First-principles data

| Compound | Space group | Functional | Remark | Result |
|---|---|---|---|---|
| MgZn2S2Se | Imm2 | HSE06 | - | cell volume (12 atoms) 263.1 Å³ |
| Sc2NiAs | Amm2, no. 38 | r2SCAN | - | cell volume V 141.2 Å³; number of atoms in the cell 8 |
| GeHf5N8 | R-3m, no. 166 | PET-OMat-S (machine-learned potential) | - | unit cell volume (hexagonal axes) 541.7 Å³; number of formula units Z 3 |
| Sc2InAl2 | P4/mbm | r2SCAN | - | conventional cell volume 202.0 Å³; number of formula units Z 2 |
| LiLuNiSi | F-43m | HSE06 | - | volume of the unit cell 228.5 Å³; number of formula units Z 4 |
| SrNiF6 | R-3m, no. 166 | PBEsol | - | cell volume V (hexagonal axes) 290.0 Å³; number of atoms in the cell 24 |
| MgMn2AsO4 | C2/c, no. 15 | r²SCAN+U | - | cell volume V (Z = 4) 371.2 Å³ |
| NbAs | I41md, no. 109 | PET-OMAD-S (machine-learned potential) | - | unit cell volume (8 atoms) 137.6 Å³ |
| Zr4MoCo | I422, no. 97 | MS2 | - | conventional cell volume (Z = 2) 235.5 Å³ |
| CsAuTe | Cmcm, no. 63 | MACE-MPA-0 (machine-learned potential) | - | unit cell volume 543.0 Å³; number of atoms in the cell 12 |
| GeC5Si2 | Cm, no. 8 | SevenNet-l3i5 (machine-learned potential) | - | unit cell volume 155.6 Å³; number of atoms in the cell 16; volume per atom 9.728 Å³ |
| RbPbSbBr5Cl | P1 | PBEsol | - | conventional cell volume (9 atoms) 350.8 Å³; volume per atom 38.98 Å³ |
| PbAl2TiO6 | I-42m, no. 121 | MACE-MPA-0 (machine-learned potential) | - | unit cell volume (20 atoms) 209.1 Å³ |
| delafossite CoPdO2 | R-3m | optB86b-vdW | - | volume of the unit cell (hexagonal axes, Z = 3) 123.6 Å³ |
| Li5Ti2Ni5O12 | C2 | PBE+U | - | unit cell volume 433.9 Å³; number of formula units Z 2 |
| Ni8Ga | I4/mmm | SevenNet-l3i5 (machine-learned potential) | - | conventional cell volume 199.4 Å³; number of atoms in the cell 18 |
| W2MoReS8 | P-6m2 | GFN1-xTB (tight binding) | doubtful: it relaxed to a cell whose proportions differ from the given one's by over 8% | volume of the unit cell (12 atoms) 207.3 Å³ |
| TaSiC2 | P3m1, no. 156 | PBE | - | cell volume 49.82 Å³; number of formula units Z 1 |
| CuAu2Sb | Pmmm, no. 47 | r2SCAN | - | unit cell volume 80.99 Å³; number of atoms in the cell 4 |
| Li7Sn2 | Cmmm | PET-MAD-S 1.6 (machine-learned potential) | - | cell volume V 635.9 Å³; number of atoms in the cell 36; volume per atom 17.67 Å³ |
| chalcopyrite CdGeAs2 | - | r2SCAN | - | unit cell volume 404.2 Å³; number of atoms in the cell 16 |
| bowieite (Rh2S3) | - | r²SCANh | - | cell volume V (Z = 4) 312.2 Å³ |
| MgMn2Rh2P4 | P21/m | r²SCAN+rVV10 | - | unit cell volume (Z = 4) 526.7 Å³ |
| MnAgZn | P4/nmm, no. 129 | r²SCAN+rVV10 | - | cell volume V (6 atoms) 81.11 Å³ |